1. monoclinic KC$_{2}$N$_{2}$Br [#12]: AM05 unit-cell volume (Z = 2) 310.1 Å³, volume per atom 25.84 Å³
2. rhombohedral Ba$_{3}$Mo$_{2}$O$_{9}$ [#167]: DFT (r2SCAN) unit-cell volume (hexagonal axes, 84 atoms) 1238 Å³
3. cubic Mn$_{3}$Al [#225]: DFT (r2SCAN) unit-cell volume (Z = 4) 235.2 Å³
4. BaTa2V2O11 [R-3m]: r2SCAN+U unit-cell volume (hexagonal axes, Z = 3) 755.0 Å³, volume per atom 15.73 Å³
5. monoclinic MgPb$_{4}$Te$_{3}$SSe [#8]: PET-OMAD-S (machine-learned potential) unit-cell volume (Z = 2) 583.2 Å³, volume per atom 29.16 Å³
6. monoclinic GeSiO$_{4}$ [#3]: DFT (PBEsol) unit-cell volume 238.0 Å³, number of formula units Z 3, volume per atom 13.22 Å³
7. triclinic Li$_{4}$Si$_{3}$GeO$_{10}$ [#1]: DFT (LDA) unit-cell volume (18 atoms) 202.8 Å³
8. Dy2Ti2O7 [Fd-3m]: DFT (r2SCAN) unit-cell volume (88 atoms) 1026 Å³
9. orthorhombic RbAgO$_{2}$ [#63]: r2SCAN+rVV10 unit-cell volume 323.8 Å³, number of atoms in the cell 16
10. monoclinic HfNbO3N [P21]: DFT (r2SCAN) unit-cell volume 134.5 Å³, number of atoms in the cell 12
11. trigonal RhGe$_{4}$ [#152]: PET-OMat-S (machine-learned potential) unit-cell volume (Z = 3) 269.5 Å³, volume per atom 17.97 Å³
12. orthorhombic BaSr$_{2}$Ta$_{3}$O$_{9}$ [#65]: MACE-MPA-0 (machine-learned potential) unit-cell volume 408.8 Å³, number of atoms in the cell 30
13. ZrVSi [P4/nmm]: DFT (PBEsol) unit-cell volume (6 atoms) 95.58 Å³, volume per atom 15.93 Å³
14. trigonal Pd$_{3}$Nb$_{2}$S$_{8}$ [#164]: r2SCAN+D3(BJ) unit-cell volume (13 atoms) 310.1 Å³
15. rhombohedral VZrCN [#160]: optB88-vdW unit-cell volume (hexagonal axes) 129.7 Å³, number of atoms in the cell 12, volume per atom 10.80 Å³
16. Hf3SnSe8 [P2/m]: SCAN+rVV10 unit-cell volume (Z = 1) 307.4 Å³
17. monoclinic ReSnAs [#12]: r2SCAN+rVV10 unit-cell volume (Z = 4) 216.2 Å³
18. monoclinic PbSnS$_{3}$ [#12]: hybrid DFT (HSE06) unit-cell volume (20 atoms) 521.2 Å³
19. orthorhombic W$_{2}$TiC$_{2}$Si [#38]: DFT (PBEsol) unit-cell volume (12 atoms) 145.1 Å³
20. orthorhombic InGaPAs [#31]: PET-MAD-S 1.6+D3(BJ) (machine-learned potential) unit-cell volume 190.9 Å³, number of formula units Z 2, volume per atom 23.86 Å³
21. triclinic CaCoCrWSe$_{6}$ [#1]: DFT (r2SCAN) unit-cell volume (Z = 7) 1551 Å³
22. triclinic Na$_{5}$LiB$_{6}$O$_{12}$ [#1]: DFT (r2SCAN) unit-cell volume (Z = 1) 198.2 Å³
23. trigonal CsSrYCl$_{6}$ [#149]: DFT (PBE) unit-cell volume (9 atoms) 355.7 Å³
24. monoclinic Fe$_{5}$CoNi$_{4}$ [#10]: DFT (PBEsol) unit-cell volume 107.4 Å³, number of atoms in the cell 10
25. orthorhombic V$_{3}$W$_{13}$ [#38]: DFT (r2SCAN) unit-cell volume 492.8 Å³, number of atoms in the cell 32
26. Ta7Li6 [R-3m]: N12 unit-cell volume (hexagonal axes) 610.8 Å³, number of formula units Z 3
27. monoclinic Si$_{2}$CO$_{2}$ [#4]: r2SCAN+rVV10 unit-cell volume 928.8 Å³, number of formula units Z 16
28. orthorhombic Pb$_{4}$SeTe$_{3}$ [#65]: DFT (r2SCAN) unit-cell volume 536.1 Å³, number of formula units Z 2
29. BaZnO2 [Cmcm]: PBEsol+D3 unit-cell volume (Z = 4) 240.6 Å³
30. triclinic AgMo(PO$_{4}$)F$_{2}$ [#2]: r2SCAN+rVV10 unit-cell volume 252.7 Å³, number of atoms in the cell 18
31. L21 Co$_{2}$CrSi: DFT (LDA) unit-cell volume 168.3 Å³, number of atoms in the cell 16
32. orthorhombic SrHfCu$_{8}$Ge$_{2}$ [#65]: DFT (PBEsol) unit-cell volume (24 atoms) 350.3 Å³, volume per atom 14.60 Å³